First-principles data

Within r2SCAN+rVV10 shifted to the HSE06 gap, Ba3TeS2 (Immm) is found to have a long-wavelength refractive index of 2.20, an electronic part of the relative permittivity (εel) of 4.84, a 589 nm refractive index of 2.35, a long-wavelength birefringence of 0.009, a birefringence Δn at 589 nm of 0.019 and an energy at which direct absorption first reaches 1 per micrometre of 2.72 eV.
Within r2SCAN shifted to the HSE06 gap + spin-orbit coupling, Cs2PoI6 (Fm-3m) is found to have a long-wavelength refractive index of 2.49, an electronic part of the relative permittivity (εel) of 6.21, a 589 nm refractive index of 3.32, an energy at which direct absorption first reaches 1 per micrometre of 1.63 eV, a calculated absorption edge offset above Eg of 0.07 eV and an energy at which direct absorption first reaches 10 per micrometre of 1.91 eV.
Within r2SCAN+rVV10 shifted to the HSE06 gap, C20H18 (C2) is found to have a long-wavelength refractive index of 1.85, an electronic part of the relative permittivity (εel) of 3.41, a 589 nm refractive index of 1.92, a long-wavelength birefringence of 0.293, a birefringence Δn at 589 nm of 0.347 and an Abbe number of 16.
Within r2SCAN shifted to the HSE06 gap, linnaeite (cobalt(II,III) sulfide) is found to have a long-wavelength refractive index of 3.77, an electronic part of the relative permittivity (εel) of 14.2, a 589 nm refractive index of 5.98, an energy at which direct absorption first reaches 1 per micrometre of 2.10 eV, a calculated absorption edge offset above Eg of 0.52 eV and an energy at which direct absorption first reaches 10 per micrometre of 2.18 eV.
CdIn2Po4 (I-4) was studied in r2SCAN+rVV10 shifted to the HSE06 gap, where its long-wavelength refractive index equals 3.45, its electronic part of the relative permittivity (εel) equals 11.9, its 589 nm refractive index equals 4.60, its long-wavelength birefringence equals 0.114, its birefringence Δn at 589 nm equals 0.072 and its energy at which direct absorption first reaches 1 per micrometre equals 0.64 eV.
Sr3Co2TaO9 (C2) was studied in r2SCAN+U shifted to the HSE06 gap, where its long-wavelength refractive index equals 2.84, its electronic part of the relative permittivity (εel) equals 8.09, its 589 nm refractive index equals 2.65, its long-wavelength birefringence equals 0.795, its birefringence Δn at 589 nm equals 1.351 and its energy at which direct absorption first reaches 1 per micrometre equals 1.28 eV.
Within r2SCAN+rVV10 shifted to the HSE06 gap, BaSeS (Cmcm) is found to have a long-wavelength refractive index of 2.33, an electronic part of the relative permittivity (εel) of 5.43, a 589 nm refractive index of 2.58, a long-wavelength birefringence of 0.471, a birefringence Δn at 589 nm of 0.648 and an energy at which direct absorption first reaches 1 per micrometre of 2.02 eV.
K5AsS4Cl2 (Amm2) was studied in r2SCAN+rVV10 shifted to the HSE06 gap, where its long-wavelength refractive index equals 1.77, its electronic part of the relative permittivity (εel) equals 3.14, its 589 nm refractive index equals 1.82, its long-wavelength birefringence equals 0.005, its birefringence Δn at 589 nm equals 0.006 and its Abbe number equals 23.
Within r2SCAN+rVV10 shifted to the HSE06 gap, Ca2(CN2)I2 (C2/m) is found to have a long-wavelength refractive index of 1.90, an electronic part of the relative permittivity (εel) of 3.62, a 589 nm refractive index of 1.95, a long-wavelength birefringence of 0.231, a birefringence Δn at 589 nm of 0.252 and an Abbe number of 27.
Within r2SCAN shifted to the HSE06 gap, tripod kagome Gd3Mg2Sb3O14 is found to have a long-wavelength refractive index of 1.92, an electronic part of the relative permittivity (εel) of 3.67, a 589 nm refractive index of 1.95, a long-wavelength birefringence of 0.010, a birefringence Δn at 589 nm of 0.011 and an Abbe number of 44.
Within r2SCAN shifted to the HSE06 gap, La7Ta3W4O30 (P-1) is found to have a long-wavelength refractive index of 2.14, an electronic part of the relative permittivity (εel) of 4.58, a 589 nm refractive index of 2.19, a long-wavelength birefringence of 0.127, a birefringence Δn at 589 nm of 0.139 and an Abbe number of 32.
Within r2SCAN shifted to the HSE06 gap, CuAuAl2S4 (I-42m) is found to have a long-wavelength refractive index of 2.46, an electronic part of the relative permittivity (εel) of 6.04, a 589 nm refractive index of 2.65, a long-wavelength birefringence of 0.073, a birefringence Δn at 589 nm of 0.009 and an energy at which direct absorption first reaches 1 per micrometre of 2.18 eV.
CaUF6 (Fm-3m) was studied in r2SCAN+U shifted to the HSE06 gap, where its long-wavelength refractive index equals 1.39, its electronic part of the relative permittivity (εel) equals 1.93, its 589 nm refractive index equals 1.40, its Abbe number equals 68, its energy at which direct absorption first reaches 1 per micrometre equals 6.73 eV and its calculated absorption edge offset above Eg equals 3.11 eV.
Within r2SCAN shifted to the HSE06 gap, Sc7Cl12 (R3) is found to have a long-wavelength refractive index of 2.50, an electronic part of the relative permittivity (εel) of 6.25, a 589 nm refractive index of 2.66, a long-wavelength birefringence of 0.243, a birefringence Δn at 589 nm of 0.483 and an energy at which direct absorption first reaches 1 per micrometre of 1.39 eV.
Within r2SCAN shifted to the HSE06 gap, LiCe2CuO2Se2 (P-4m2) is found to have a long-wavelength refractive index of 2.26, an electronic part of the relative permittivity (εel) of 5.12, a 589 nm refractive index of 2.34, a long-wavelength birefringence of 0.063, a birefringence Δn at 589 nm of 0.073 and an Abbe number of 23.
NaTiSbO5 (C2/c) was studied in r2SCAN shifted to the HSE06 gap, where its long-wavelength refractive index equals 1.85, its electronic part of the relative permittivity (εel) equals 3.42, its 589 nm refractive index equals 1.88, its long-wavelength birefringence equals 0.070, its birefringence Δn at 589 nm equals 0.075 and its Abbe number equals 36.
Within r2SCAN+rVV10 shifted to the HSE06 gap, SrPa2Se6 (P-31m) is found to have a long-wavelength refractive index of 2.55, an electronic part of the relative permittivity (εel) of 6.51, a 589 nm refractive index of 2.88, a long-wavelength birefringence of 0.212, a birefringence Δn at 589 nm of 0.345 and an energy at which direct absorption first reaches 1 per micrometre of 2.54 eV.
BaCaSe2 (P63/mmc) was studied in r2SCAN+rVV10 shifted to the HSE06 gap, where its long-wavelength refractive index equals 2.25, its electronic part of the relative permittivity (εel) equals 5.04, its 589 nm refractive index equals 2.37, its long-wavelength birefringence equals 0.059, its birefringence Δn at 589 nm equals 0.093 and its Abbe number equals 13.
Within r2SCAN shifted to the HSE06 gap, Ra2YbTaO6 (Fm-3m) is found to have a long-wavelength refractive index of 1.90, an electronic part of the relative permittivity (εel) of 3.61, a 589 nm refractive index of 1.92, an Abbe number of 62, an energy at which direct absorption first reaches 1 per micrometre of 4.76 eV and a calculated absorption edge offset above Eg of 0.11 eV.
RbCoNpN3 (P-1) was studied in r2SCAN shifted to the HSE06 gap, where its long-wavelength refractive index equals 3.54, its electronic part of the relative permittivity (εel) equals 12.5, its 589 nm refractive index equals 2.77, its long-wavelength birefringence equals 2.466, its birefringence Δn at 589 nm equals 1.414 and its energy at which direct absorption first reaches 1 per micrometre equals 1.04 eV.
CsLiPbCl4 (P21/m) was studied in r2SCAN+rVV10 shifted to the HSE06 gap, where its long-wavelength refractive index equals 1.84, its electronic part of the relative permittivity (εel) equals 3.40, its 589 nm refractive index equals 1.89, its long-wavelength birefringence equals 0.070, its birefringence Δn at 589 nm equals 0.075 and its Abbe number equals 27.
Within r2SCAN+rVV10 shifted to the HSE06 gap, In3AsP2 (Cc) is found to have a long-wavelength refractive index of 3.14, an electronic part of the relative permittivity (εel) of 9.87, a 589 nm refractive index of 3.53, a long-wavelength birefringence of 0.002, a birefringence Δn at 589 nm of 0.004 and an energy at which direct absorption first reaches 1 per micrometre of 1.12 eV.
Within r2SCAN shifted to the HSE06 gap, Sr2CuPoO6 (I4/m) is found to have a long-wavelength refractive index of 2.92, an electronic part of the relative permittivity (εel) of 8.52, a 589 nm refractive index of 2.05, a long-wavelength birefringence of 0.998, a birefringence Δn at 589 nm of 1.576 and an energy at which direct absorption first reaches 1 per micrometre of 1.32 eV.
C5H6Cl2GaN (P-1) was studied in r2SCAN+rVV10 shifted to the HSE06 gap, where its long-wavelength refractive index equals 1.73, its electronic part of the relative permittivity (εel) equals 3.00, its 589 nm refractive index equals 1.77, its long-wavelength birefringence equals 0.181, its birefringence Δn at 589 nm equals 0.200 and its Abbe number equals 30.